Calculated properties

According to r2SCAN meta-GGA, scandium platinum carbide (Sc<sub>6</sub>Pt<sub>2</sub>C) in P2<sub>1</sub>/c has an electron population outside the atomic regions per formula unit of 0.61. According to r2SCAN meta-GGA, Ni9Ge2S2 in I-4m2 has an EFG tensor eigenvalue V<sub>zz</sub> for Ge of -0.94 ×10²¹ V/m², a quadrupole asymmetry parameter for germanium of 0.41, a magnitude of C<sub>Q</sub>(Ge) of 4.47 MHz, a frequency of the uppermost Ge NQR line of 0.735 MHz, an EFG tensor eigenvalue V<sub>zz</sub> for S of -2.35 ×10²¹ V/m² and a quadrupole asymmetry parameter for sulfur of 0.38. In experiments on unstrained Mg2Ge (Fm-3m), the refractive index is 3.73. At the mTASK level, cubic Mg<sub>2</sub>Ge (+2% axial strain along [001] at fixed cross-section) shows an energy at which optical absorption first reaches 10 per micrometre of 3.172 eV, a power reflection coefficient at 589 nm of 29.17 %, a real refractive index (589 nm) of 3.349, a 589 nm extinction coefficient of 0.000, a real refractive index (193 nm) of 0.957 and a 193 nm extinction coefficient of 2.550. According to r2SCAN meta-GGA, uranium cobalt arsenide (UCoAs<sub>2</sub>) in P4/nmm has a N_6d(E<sub>F</sub>) of U in states/(eV·U atom) of 0.18, a N_5f(E<sub>F</sub>) of U in states/(eV·U atom) of 1.21, a N_3d(E<sub>F</sub>) of Co in states/(eV·Co atom) of 0.44, a N_4s(E<sub>F</sub>) of As in states/(eV·As atom) of 0.014 and a N_4p(E<sub>F</sub>) of As in states/(eV·As atom) of 0.17.